## CuCo<sub>2</sub>(AsO<sub>4</sub>)<sub>2</sub> (P-1), calculated at 300 K
r2SCAN+U results
phonon thermal conductivity (κ<sub>ph</sub>): 7.4 W m-1 K-1
isotope-pure lattice thermal conductivity (LTC): 7.4 W m-1 K-1
κ<sub>L</sub> at 100 nm grain size: 4.9 W m-1 K-1
lattice thermal diffusivity α<sub>L</sub>: 2.9 mm²/s
isochoric heat capacity per unit volume: 2.54 MJ/(m³ K)
specific-heat-weighted anharmonic phonon linewidth in percent of frequency: 1.7

## Ag<sub>2</sub>FeAlO<sub>4</sub> (P-3m1), calculated at 600 K
r2SCAN+U results
phonon thermal conductivity (κ<sub>ph</sub>): 11 W m-1 K-1
isotope-pure lattice thermal conductivity (LTC): 11 W m-1 K-1
κ<sub>L</sub> at 100 nm grain size: 8.3 W m-1 K-1
lattice thermal diffusivity α<sub>L</sub>: 3.3 mm²/s
isochoric heat capacity per unit volume: 3.29 MJ/(m³ K)
specific-heat-weighted anharmonic phonon linewidth in percent of frequency: 3.1

## double perovskite Sr<sub>2</sub>YOsO<sub>6</sub>, calculated at 600 K
r2SCAN results
phonon thermal conductivity (κ<sub>ph</sub>): 1.9 W m-1 K-1
isotope-pure lattice thermal conductivity (LTC): 1.9 W m-1 K-1
κ<sub>L</sub> at 100 nm grain size: 1.7 W m-1 K-1
lattice thermal diffusivity α<sub>L</sub>: 0.68 mm²/s
isochoric heat capacity per unit volume: 2.83 MJ/(m³ K)
specific-heat-weighted anharmonic phonon linewidth in percent of frequency: 5.5

## Cs<sub>6</sub>AlSb<sub>3</sub> (P2<sub>1</sub>/m), calculated at 300 K
r2SCAN+rVV10 results
phonon thermal conductivity (κ<sub>ph</sub>): 0.39 W m-1 K-1
isotope-pure lattice thermal conductivity (LTC): 0.39 W m-1 K-1
κ<sub>L</sub> at 100 nm grain size: 0.33 W m-1 K-1
lattice thermal diffusivity α<sub>L</sub>: 0.42 mm²/s
isochoric heat capacity per unit volume: 0.93 MJ/(m³ K)
specific-heat-weighted anharmonic phonon linewidth in percent of frequency: 3.7

## YMgCrS<sub>4</sub> (Imma), calculated at 300 K
r2SCAN results
κ<sub>ph</sub> ∥ a: 9.0 W m-1 K-1
lattice contribution to the b-axis thermal conductivity: 9.2 W m-1 K-1
phonon thermal conductivity parallel to c: 8.1 W m-1 K-1

## Pd<sub>3</sub>As<sub>2</sub>S<sub>8</sub> (P-3m1), calculated at 600 K
r2SCAN+rVV10 results
phonon thermal conductivity (κ<sub>ph</sub>): 1.1 W m-1 K-1
isotope-pure lattice thermal conductivity (LTC): 1.1 W m-1 K-1
κ<sub>L</sub> at 100 nm grain size: 0.85 W m-1 K-1
lattice thermal diffusivity α<sub>L</sub>: 0.65 mm²/s
isochoric heat capacity per unit volume: 1.70 MJ/(m³ K)
specific-heat-weighted anharmonic phonon linewidth in percent of frequency: 3.2

## GaTaO<sub>4</sub> (Pnc2), calculated at 300 K
r2SCAN results
κ<sub>ph</sub> ∥ a: 7.5 W m-1 K-1
lattice contribution to the b-axis thermal conductivity: 7.6 W m-1 K-1
phonon thermal conductivity parallel to c: 5.0 W m-1 K-1

## Ti<sub>3</sub>Rh<sub>5</sub> (Pbam), calculated at 300 K
r2SCAN results
remark: metallic, and in good metals electrons carry most of the heat; the lattice part leaves out scattering by electrons, so may be too high
phonon thermal conductivity (κ<sub>ph</sub>): 4.3 W m-1 K-1
isotope-pure lattice thermal conductivity (LTC): 4.4 W m-1 K-1
κ<sub>L</sub> at 100 nm grain size: 3.4 W m-1 K-1
lattice thermal diffusivity α<sub>L</sub>: 1.6 mm²/s
isochoric heat capacity per unit volume: 2.71 MJ/(m³ K)
specific-heat-weighted anharmonic phonon linewidth in percent of frequency: 1.2

## YSiBO<sub>5</sub> (P3<sub>1</sub>), calculated at 600 K
r2SCAN results
κ<sub>ph</sub> ∥ a: 2.0 W m-1 K-1
lattice contribution to the b-axis thermal conductivity: 2.0 W m-1 K-1
phonon thermal conductivity parallel to c: 3.2 W m-1 K-1

## Ra2ScO3F (I4mm), at 300 K
r2SCAN results
κ<sub>ph</sub> ∥ a: 5.2 W m-1 K-1
lattice contribution to the b-axis thermal conductivity: 5.2 W m-1 K-1
phonon thermal conductivity parallel to c: 2.8 W m-1 K-1

## SnHPO<sub>3</sub> (Cc), calculated at 300 K
r2SCAN+rVV10 results
κ<sub>ph</sub> ∥ a: 2.2 W m-1 K-1
lattice contribution to the b-axis thermal conductivity: 1.2 W m-1 K-1
phonon thermal conductivity parallel to c: 2.6 W m-1 K-1

## orthorhombic Ni<sub>4</sub>Nb<sub>2</sub>O<sub>9</sub> (Pbcn), calculated at 600 K
r2SCAN+U results
phonon thermal conductivity (κ<sub>ph</sub>): 3.0 W m-1 K-1
isotope-pure lattice thermal conductivity (LTC): 3.1 W m-1 K-1
κ<sub>L</sub> at 100 nm grain size: 2.6 W m-1 K-1
lattice thermal diffusivity α<sub>L</sub>: 0.84 mm²/s
isochoric heat capacity per unit volume: 3.63 MJ/(m³ K)
specific-heat-weighted anharmonic phonon linewidth in percent of frequency: 4.9

## Mg<sub>2</sub>MnSbO<sub>6</sub> (P1), calculated at 300 K
r2SCAN+U results
phonon thermal conductivity (κ<sub>ph</sub>): 12 W m-1 K-1
isotope-pure lattice thermal conductivity (LTC): 12 W m-1 K-1
κ<sub>L</sub> at 100 nm grain size: 6.8 W m-1 K-1
lattice thermal diffusivity α<sub>L</sub>: 4.0 mm²/s
isochoric heat capacity per unit volume: 2.88 MJ/(m³ K)
specific-heat-weighted anharmonic phonon linewidth in percent of frequency: 1.2

## AgZnNi<sub>2</sub>F<sub>8</sub> (C2/m), calculated at 600 K
r2SCAN+U results
phonon thermal conductivity (κ<sub>ph</sub>): 2.4 W m-1 K-1
isotope-pure lattice thermal conductivity (LTC): 2.4 W m-1 K-1
κ<sub>L</sub> at 100 nm grain size: 2.2 W m-1 K-1
lattice thermal diffusivity α<sub>L</sub>: 0.73 mm²/s
isochoric heat capacity per unit volume: 3.29 MJ/(m³ K)
specific-heat-weighted anharmonic phonon linewidth in percent of frequency: 8.0

## BaY2S4 (Cmcm), at 300 K
r2SCAN+rVV10 results
phonon thermal conductivity (κ<sub>ph</sub>): 3.4 W m-1 K-1
isotope-pure lattice thermal conductivity (LTC): 3.4 W m-1 K-1
κ<sub>L</sub> at 100 nm grain size: 2.2 W m-1 K-1
lattice thermal diffusivity α<sub>L</sub>: 2.2 mm²/s
isochoric heat capacity per unit volume: 1.50 MJ/(m³ K)
specific-heat-weighted anharmonic phonon linewidth in percent of frequency: 1.5

## GeAsSe (Pnna), calculated at 600 K
r2SCAN+rVV10 results
phonon thermal conductivity (κ<sub>ph</sub>): 1.7 W m-1 K-1
isotope-pure lattice thermal conductivity (LTC): 1.8 W m-1 K-1
κ<sub>L</sub> at 100 nm grain size: 1.3 W m-1 K-1
lattice thermal diffusivity α<sub>L</sub>: 1.1 mm²/s
isochoric heat capacity per unit volume: 1.58 MJ/(m³ K)
specific-heat-weighted anharmonic phonon linewidth in percent of frequency: 2.0

## 3R-WSe<sub>2</sub>, calculated at 600 K
r2SCAN+rVV10 results
phonon thermal conductivity (κ<sub>ph</sub>): 19 W m-1 K-1
isotope-pure lattice thermal conductivity (LTC): 19 W m-1 K-1
κ<sub>L</sub> at 100 nm grain size: 10 W m-1 K-1
lattice thermal diffusivity α<sub>L</sub>: 9.5 mm²/s
isochoric heat capacity per unit volume: 1.96 MJ/(m³ K)
specific-heat-weighted anharmonic phonon linewidth in percent of frequency: 0.49

## alpha-SnSe (Pnma), calculated at 300 K
r2SCAN+rVV10 results
phonon thermal conductivity (κ<sub>ph</sub>): 1.8 W m-1 K-1
isotope-pure lattice thermal conductivity (LTC): 1.8 W m-1 K-1
κ<sub>L</sub> at 100 nm grain size: 1.4 W m-1 K-1
lattice thermal diffusivity α<sub>L</sub>: 1.2 mm²/s
isochoric heat capacity per unit volume: 1.48 MJ/(m³ K)
specific-heat-weighted anharmonic phonon linewidth in percent of frequency: 1.7
experimental value: thermal conductivity = 1 W/(m K) (polycrystal, 300 K, total)